Simulation summary

CdMgSSe in No. 160 by PET-MAD-S 1.6+D3(BJ) (machine-learned potential) => conventional cell volume (hexagonal axes) 303.6 Å³, number of formula units Z 3
AcCoO$_{6}$Ru in No. 149 by r²SCAN => conventional cell volume 117.9 Å³, number of formula units Z 1
CoGa$_{2}$Ir$_{2}$MgTi$_{2}$ in No. 115 by r²SCAN => conventional cell volume 114.5 Å³, number of atoms in the cell 8
Cd$_{2}$Se$_{2}$TeZn in No. 71 by PBEsol => conventional cell volume 269.7 Å³, number of atoms in the cell 12
AsMoPTa in No. 44 by optPBE-vdW => conventional cell volume 130.6 Å³, number of atoms in the cell 8, volume per atom 16.33 Å³
Lu$_{5}$O$_{12}$WY in No. 1 by r²SCAN => conventional cell volume (Z = 1) 245.0 Å³
I$_{3}$Li$_{7}$O$_{2}$ in No. 139 by r²SCAN+D4 => conventional cell volume 400.1 Å³, number of atoms in the cell 24
H$_{5}$Mn$_{3}$O$_{6}$ in No. 1 by r²SCAN+U+rVV10 => conventional cell volume 120.8 Å³, number of formula units Z 1
Al$_{4}$PS$_{3}$Sb in No. 187 by PBE+D3(BJ) => conventional cell volume (Z = 1) 183.9 Å³, volume per atom 20.44 Å³
GeMg$_{2}$O$_{6}$Si in No. 146 by PBE => conventional cell volume (hexagonal axes) 283.2 Å³, number of formula units Z 3
LiHgVO4 in Cmcm by r²SCAN+rVV10 => conventional cell volume 357.3 Å³, number of formula units Z 4
Cu$_{2}$LuO$_{4}$ in No. 88 by r²SCAN => conventional cell volume 295.8 Å³, number of formula units Z 4
rubidium ruthenate in No. 62 by r²SCAN => conventional cell volume 556.1 Å³, number of atoms in the cell 28
NaB2CO5 in P1 by r²SCAN => conventional cell volume 257.0 Å³, number of formula units Z 2
CaCdAsBr in P-6m2 by PBEsol => conventional cell volume (4 atoms) 119.4 Å³
CoNiO$_{2}$ in No. 10 by PET-OMat-S (machine-learned potential) (remark: doubtful) => conventional cell volume (Z = 1) 38.55 Å³
Br$_{5}$IInNa$_{2}$Y in No. 1 by PET-MAD-S 1.6 (machine-learned potential) => conventional cell volume (10 atoms) 345.7 Å³
BaFe4Sb12 in Im-3 by r²SCAN => conventional cell volume (Z = 2) 792.2 Å³, volume per atom 23.30 Å³
HfMgS$_{2}$ in No. 194 by r²SCAN+rVV10 => conventional cell volume 136.6 Å³, number of formula units Z 2
Rb2HgBi in Cmcm by HSE06 => conventional cell volume (Z = 4) 695.9 Å³, volume per atom 43.49 Å³
SiTaTe in No. 129 by HSE06+D3(BJ) => conventional cell volume 116.3 Å³, number of atoms in the cell 6, volume per atom 19.39 Å³
C$_{3}$O$_{4}$Ti$_{6}$ in No. 166 by r²SCAN => conventional cell volume (hexagonal axes, Z = 3) 410.7 Å³
Bi$_{3}$Ga$_{2}$In in No. 119 by PBE => conventional cell volume 427.5 Å³, number of atoms in the cell 12
MnP-type WP in Pnma by PBEsol => conventional cell volume 114.4 Å³, number of atoms in the cell 8, volume per atom 14.30 Å³